Calculated properties

With PET-OMat-S (machine-learned potential), we obtain for orthorhombic NbMo3 (Immm, orthorhombic) a cell volume of 261.7 Å³, a number of formula units Z of 4 and a volume per atom of 16.35 Å³. Calculations on tetragonal ZrTi4N5 (I4/m, tetragonal) with DFT-PBEsol yield a cell volume of 197.4 Å³ and a number of formula units Z of 2. With DFT (r2SCAN), we obtain for V2Mo2Si7Ge (Cm) a cell volume of 316.8 Å³, a number of atoms in the cell of 24 and a volume per atom of 13.20 Å³. Calculations on LaO2 (Amm2) with MACE-MPA-0 (machine-learned potential) yield a cell volume of 189.0 Å³ and a number of formula units Z of 4.